Computed values

- TbAl₂Ge₂ (P3̄m1): r2SCAN plasma energy (a) 5.7 eV, plasma energy (c) 1.9 eV
- Sc₂SbSe (Pmmn): r2SCAN plasma energy (a) 2.8 eV, plasma energy (b) 3.9 eV, plasma energy (c) 3.0 eV
- D022 HfGa₃: PBEsol+SOC plasma energy 5.3 eV, root mean square Fermi speed 0.85 ×10⁶ m/s, coupling weighted logarithmic mean phonon energy 15 meV, coupling weighted root mean square phonon energy 17 meV, lambda times mean square phonon energy 77 meV², phonon energy below which half of lambda lies 16 meV
- monoclinic Nb₆C₅ (C2/m): r2SCAN plasma energy 3.7 eV, root mean square Fermi speed 0.42 ×10⁶ m/s, states of both spins at Fermi level 0.37 per eV per atom, electron phonon coupling lambda 0.54, transport electron phonon coupling 0.52, phonon energy below which half of the transport coupling lies 28 meV
- Hf₂V₃Ni (R3̄m): r2SCAN plasma energy (a) 3.5 eV, plasma energy (c) 2.8 eV
- BaCu₈As₄ (I4/m): PBEsol plasma energy 3.4 eV, root mean square Fermi speed 0.46 ×10⁶ m/s, states of both spins at Fermi level 0.33 per eV per atom, electron phonon coupling lambda 0.33, transport electron phonon coupling 0.34, phonon energy below which half of the transport coupling lies 13 meV
- Nb₂Cr₃Al (R3̄m): r2SCAN plasma energy 4.3 eV, root mean square Fermi speed 0.42 ×10⁶ m/s, states of both spins at Fermi level 0.54 per eV per atom, electron phonon coupling lambda 0.31, transport electron phonon coupling 0.31, phonon energy below which half of the transport coupling lies 24 meV
- B2 LaTl: r2SCAN plasma energy 3.5 eV, root mean square Fermi speed 0.46 ×10⁶ m/s, states of both spins at Fermi level 0.72 per eV per atom, electron phonon coupling lambda 0.40, transport electron phonon coupling 0.62, phonon energy below which half of the transport coupling lies 4.6 meV